Calculated properties

compound & space group & functional & net magnetic moment per formula unit [μB] \\
\hline
orthorhombic Fe$_{3}$Al$_{2}$ & Fdd2, orthorhombic & r²SCAN & 7.0 \\
orthorhombic AgZnInSe$_{3}$ & C222$_{1}$, orthorhombic & r²SCAN & 0.00 \\